Computed values

Crystal; Symmetry; Theory; Result
Eu2STe; P4/mmm, no. 123; GGA-PBEsol; "cell volume 112.9 Å³; number of formula units Z 1"
SrMoWS6; C2/m, no. 12; PET-OMAD-S (machine-learned potential); cell volume V (36 atoms) 826.6 Å³
MnCrTe2I; Pnma; r²SCAN+rVV10; "cell volume V 554.2 Å³; number of atoms in the cell 20"
Co2Ag2AlBi; P3m1, no. 156; GGA-PBE; "unit cell volume 111.2 Å³; number of formula units Z 1; volume per atom 18.53 Å³"
ScAuPtZn; F-43m, no. 216; GGA-PBEsol; unit cell volume (Z = 4) 260.2 Å³
Sn9Si3O16; C222, no. 21; r²SCAN; "unit-cell volume 805.0 Å³; number of formula units Z 2"
Hf2MnNi3; P6_3/mmc, no. 194; r²SCAN; "volume of the conventional unit cell 169.0 Å³; number of formula units Z 2"
Ba2ZrSnO6; Fm-3m, no. 225; GGA-PBE; "unit-cell volume 596.4 Å³; number of atoms in the cell 40; volume per atom 14.91 Å³"
LuOsGe; P-62m; r²SCAN; "volume of the conventional unit cell (9 atoms) 155.2 Å³; volume per atom 17.25 Å³"
Nb3Mo3PbGe; R3, no. 146; GGA-PBEsol; cell volume (hexagonal axes, Z = 3) 399.7 Å³
Mg3Zn3Y4Mn2; I4/mmm, no. 139; HISS; "volume of the conventional unit cell 546.3 Å³; number of formula units Z 2"
Ga2Ge2O7; C2/c, no. 15; r²SCAN; "volume of the conventional unit cell 529.3 Å³; number of formula units Z 4"